Calculated properties

ScAgCaS3 (space group #11), Fe_Sc; r2SCAN with HSE06 band edges; number of unpaired spins in charge state 0 5; number of unpaired spins in charge state -1 4; number of unpaired spins in charge state -2 3
C-type Lu2Si2O7, Mg_Lu; r2SCAN with HSE06 band edges (remark: further charges may be stable); number of unpaired spins in charge state 0 1; number of unpaired spins in charge state -1 0.00
InLi4AsO6 (space group #5), Mg_In; r2SCAN with HSE06 band edges (remark: further charges may be stable); number of unpaired spins in charge state 0 1; number of unpaired spins in charge state -1 0.00
Sn2Mg2As3P (space group #5), V_As, crystallographic site 2a located at 0, 0.26, 0; r2SCAN+rVV10 with HSE06 band edges; number of unpaired spins in charge state +1 0.00; number of unpaired spins in charge state 0 1; number of unpaired spins in charge state -1 0.00
Y7LaO12 (space group #15), Mg_La; r2SCAN with HSE06 band edges; number of unpaired spins in charge state +1 0.00; number of unpaired spins in charge state 0 1; number of unpaired spins in charge state -1 0.00
IrSbTe (space group #198), V_Sb; r2SCAN with HSE06 band edges (remark: further charges may be stable); number of unpaired spins in charge state +1 0.00; number of unpaired spins in charge state 0 1; number of unpaired spins in charge state -1 0.00
M-Ta3LiO8, O_i; r2SCAN with HSE06 band edges; number of unpaired spins in charge state +3 1; number of unpaired spins in charge state +2 0.00; number of unpaired spins in charge state +1 1; number of unpaired spins in charge state 0 0.00; number of unpaired spins in charge state -2 0.00
3R-AlAgO2, Be_Al; r2SCAN with HSE06 band edges; number of unpaired spins in charge state 0 1; number of unpaired spins in charge state -1 0.00
Ti3Y4GeO14 (space group #166), F_O, 18h position, fractional coordinates 0.14, 0.86, 0.69; r2SCAN with HSE06 band edges (remark: further charges may be stable); number of unpaired spins in charge state +1 0.00; number of unpaired spins in charge state 0 1
Mg3TeO6 (space group #148), V_Te, Wyckoff 3b, (x, y, z) = (0, 0, 0.5); r2SCAN with HSE06 band edges; number of unpaired spins in charge state +4 0.00; number of unpaired spins in charge state +3 1; number of unpaired spins in charge state +2 0.00; number of unpaired spins in charge state +1 1; number of unpaired spins in charge state 0 0.00; number of unpaired spins in charge state -2 0.00
GaBiTe (space group #8), V_Te, crystallographic site 2a located at 0.78, 0, 0.21; r2SCAN+rVV10 with HSE06 band edges; number of unpaired spins in charge state +2 0.00; number of unpaired spins in charge state 0 0.00; number of unpaired spins in charge state -1 1; number of unpaired spins in charge state -2 0.00
monoclinic NbAlO4, Nb_Al; r2SCAN with HSE06 band edges (remark: further charges may be stable); number of unpaired spins in charge state +2 0.00; number of unpaired spins in charge state +1 1; number of unpaired spins in charge state -1 1